DFT results

[r²SCAN] MnRhAl2 in P4/mmm: colour CIELAB (L*) = 73, colour CIELAB (a*) = 3, colour CIELAB (b*) = 3, colour CIELAB (C*) = 4